Computed values

Task: estimate the r²SCAN result for Ba3Pt2Zn3 (Cmcm).
Answer: convex hull distance ΔE_hull 20 meV atom⁻¹, energy of cohesion 3.33 eV atom⁻¹, electronic DOS g(E_F) 0.57 per eV per atom, unrenormalized Sommerfeld coefficient γ_0 10.80 mJ/(mol K²), density ρ 7.33 g cm⁻³ and formation energy per atom including spin-orbit coupling -0.575 eV atom⁻¹

Q: What does r²SCAN give for FeRhIr (P3m1)?
A: The convex hull distance ΔE_hull is 108 meV atom⁻¹, the energy of cohesion is 5.80 eV atom⁻¹, the electronic DOS g(E_F) is 1.16 per eV per atom, the unrenormalized Sommerfeld coefficient γ_0 is 8.19 mJ/(mol K²), the density ρ is 14.37 g cm⁻³ and the formation energy per atom including spin-orbit coupling is -0.062 eV atom⁻¹.

Q: What does r²SCAN give for YCo4Al (P-6m2)?
A: The convex hull distance ΔE_hull is 76 meV atom⁻¹, the energy of cohesion is 4.63 eV atom⁻¹, the electronic DOS g(E_F) is 0.60 per eV per atom, the unrenormalized Sommerfeld coefficient γ_0 is 8.52 mJ/(mol K²) and the density ρ is 6.83 g cm⁻³.

Q: What does r²SCAN give for TaAlGe (F222)?
A: The convex hull distance ΔE_hull is 49 meV atom⁻¹, the energy of cohesion is 5.41 eV atom⁻¹, the electronic DOS g(E_F) is 0.30 per eV per atom, the unrenormalized Sommerfeld coefficient γ_0 is 2.16 mJ/(mol K²), the density ρ is 9.64 g cm⁻³ and the formation energy per atom including spin-orbit coupling is -0.265 eV atom⁻¹.

Q: What does r²SCAN give for LaZr2 (Cmcm)?
A: The convex hull distance ΔE_hull is 113 meV atom⁻¹, the energy of cohesion is 4.99 eV atom⁻¹, the electronic DOS g(E_F) is 0.64 per eV per atom, the unrenormalized Sommerfeld coefficient γ_0 is 4.50 mJ/(mol K²) and the density ρ is 6.42 g cm⁻³.

Task: estimate the r²SCAN result for MoGaAl (P1).
Answer: convex hull distance ΔE_hull 91 meV atom⁻¹, energy of cohesion 4.20 eV atom⁻¹, electronic DOS g(E_F) 0.27 per eV per atom, unrenormalized Sommerfeld coefficient γ_0 1.89 mJ/(mol K²) and density ρ 7.05 g cm⁻³

Task: estimate the r²SCAN result for Mn3Se2S2 (P-1).
Answer: convex hull distance ΔE_hull 51 meV atom⁻¹, energy of cohesion 3.83 eV atom⁻¹, electronic DOS g(E_F) 0.14 per eV per atom, unrenormalized Sommerfeld coefficient γ_0 2.31 mJ/(mol K²) and density ρ 4.66 g cm⁻³

Q: What does r²SCAN give for Cr3MnAl2 (P4mm)?
A: The convex hull distance ΔE_hull is 49 meV atom⁻¹, the energy of cohesion is 3.63 eV atom⁻¹, the electronic DOS g(E_F) is 0.44 per eV per atom, the unrenormalized Sommerfeld coefficient γ_0 is 6.24 mJ/(mol K²) and the density ρ is 5.37 g cm⁻³.

Q: What does r2SCAN+U give for CuMnRuO6 (P-31c)?
A: The convex hull distance ΔE_hull is 65 meV atom⁻¹, the electronic DOS g(E_F) is 0.44 per eV per atom, the unrenormalized Sommerfeld coefficient γ_0 is 9.45 mJ/(mol K²) and the density ρ is 5.88 g cm⁻³.

Task: estimate the r²SCAN result for Mg4AgAu2 (R-3m).
Answer: convex hull distance ΔE_hull 0.0 meV atom⁻¹, energy of cohesion 2.83 eV atom⁻¹, electronic DOS g(E_F) 0.28 per eV per atom, unrenormalized Sommerfeld coefficient γ_0 4.62 mJ/(mol K²), density ρ 7.39 g cm⁻³ and formation energy per atom including spin-orbit coupling -0.482 eV atom⁻¹

Q: What does r²SCAN give for AgZn8Ga2 (C2/m)?
A: The convex hull distance ΔE_hull is 114 meV atom⁻¹, the energy of cohesion is 1.75 eV atom⁻¹, the electronic DOS g(E_F) is 0.21 per eV per atom, the unrenormalized Sommerfeld coefficient γ_0 is 5.6 mJ/(mol K²) and the density ρ is 7.23 g cm⁻³.

Q: What does r²SCAN give for Y2PdCuGa4 (Amm2)?
A: The convex hull distance ΔE_hull is 12 meV atom⁻¹, the energy of cohesion is 4.16 eV atom⁻¹, the electronic DOS g(E_F) is 0.26 per eV per atom, the unrenormalized Sommerfeld coefficient γ_0 is 4.96 mJ/(mol K²) and the density ρ is 7.26 g cm⁻³.

Task: estimate the r²SCAN result for NiAu4Zn2 (I4/mmm).
Answer: convex hull distance ΔE_hull 23 meV atom⁻¹, energy of cohesion 3.18 eV atom⁻¹, electronic DOS g(E_F) 0.22 per eV per atom, unrenormalized Sommerfeld coefficient γ_0 3.64 mJ/(mol K²), density ρ 14.11 g cm⁻³ and formation energy per atom including spin-orbit coupling -0.154 eV atom⁻¹

Q: What does r²SCAN give for LaMg2Co (Cmcm)?
A: The convex hull distance ΔE_hull is 121 meV atom⁻¹, the energy of cohesion is 3.01 eV atom⁻¹, the electronic DOS g(E_F) is 0.74 per eV per atom, the unrenormalized Sommerfeld coefficient γ_0 is 6.96 mJ/(mol K²) and the density ρ is 4.57 g cm⁻³.

Task: estimate the r²SCAN result for IrAgB (Fdd2).
Answer: convex hull distance ΔE_hull 39 meV atom⁻¹, energy of cohesion 5.53 eV atom⁻¹, electronic DOS g(E_F) 0.17 per eV per atom, unrenormalized Sommerfeld coefficient γ_0 1.20 mJ/(mol K²), density ρ 13.08 g cm⁻³ and formation energy per atom including spin-orbit coupling -0.118 eV atom⁻¹

Task: estimate the r²SCAN result for Pt3Sn2 (Cmcm).
Answer: convex hull distance ΔE_hull 24 meV atom⁻¹, energy of cohesion 5.21 eV atom⁻¹, electronic DOS g(E_F) 0.35 per eV per atom, unrenormalized Sommerfeld coefficient γ_0 4.15 mJ/(mol K²), density ρ 14.46 g cm⁻³ and formation energy per atom including spin-orbit coupling -0.450 eV atom⁻¹

Task: estimate the r²SCAN result for ZrTi2Ni2 (P4/mbm).
Answer: convex hull distance ΔE_hull 90 meV atom⁻¹, energy of cohesion 5.13 eV atom⁻¹, electronic DOS g(E_F) 0.91 per eV per atom, unrenormalized Sommerfeld coefficient γ_0 10.75 mJ/(mol K²) and density ρ 6.59 g cm⁻³

Task: estimate the r²SCAN result for Sr6Ga3O (Cmc21).
Answer: convex hull distance ΔE_hull 112 meV atom⁻¹, energy of cohesion 3.01 eV atom⁻¹, electronic DOS g(E_F) 0.34 per eV per atom, unrenormalized Sommerfeld coefficient γ_0 8.1 mJ/(mol K²) and density ρ 3.57 g cm⁻³

Task: estimate the r²SCAN result for NbNi2Zn (Pmmn).
Answer: convex hull distance ΔE_hull 35 meV atom⁻¹, energy of cohesion 4.53 eV atom⁻¹, electronic DOS g(E_F) 0.55 per eV per atom, unrenormalized Sommerfeld coefficient γ_0 5.16 mJ/(mol K²) and density ρ 8.87 g cm⁻³

Task: estimate the r²SCAN result for Nb3Mo4 (R-3).
Answer: convex hull distance ΔE_hull 10 meV atom⁻¹, energy of cohesion 6.10 eV atom⁻¹, electronic DOS g(E_F) 0.54 per eV per atom, unrenormalized Sommerfeld coefficient γ_0 8.96 mJ/(mol K²) and density ρ 9.51 g cm⁻³

Task: estimate the r²SCAN result for Sc5Mn2C7 (Cmmm).
Answer: convex hull distance ΔE_hull 19 meV atom⁻¹, energy of cohesion 6.22 eV atom⁻¹, electronic DOS g(E_F) 0.21 per eV per atom, unrenormalized Sommerfeld coefficient γ_0 7.0 mJ/(mol K²) and density ρ 4.22 g cm⁻³

Task: estimate the r²SCAN result for Ti3Pd2Si3 (Cmcm).
Answer: convex hull distance ΔE_hull 67 meV atom⁻¹, energy of cohesion 5.32 eV atom⁻¹, electronic DOS g(E_F) 0.62 per eV per atom, unrenormalized Sommerfeld coefficient γ_0 11.68 mJ/(mol K²) and density ρ 6.10 g cm⁻³

Q: What does r²SCAN give for LaGaAl (P-6m2)?
A: The convex hull distance ΔE_hull is 0.0 meV atom⁻¹, the energy of cohesion is 4.15 eV atom⁻¹, the electronic DOS g(E_F) is 0.50 per eV per atom, the unrenormalized Sommerfeld coefficient γ_0 is 3.57 mJ/(mol K²) and the density ρ is 5.28 g cm⁻³.

Task: estimate the r²SCAN result for PdAu6In (Amm2).
Answer: convex hull distance ΔE_hull 22 meV atom⁻¹, energy of cohesion 3.51 eV atom⁻¹, electronic DOS g(E_F) 0.33 per eV per atom, unrenormalized Sommerfeld coefficient γ_0 6.16 mJ/(mol K²), density ρ 16.61 g cm⁻³ and formation energy per atom including spin-orbit coupling -0.136 eV atom⁻¹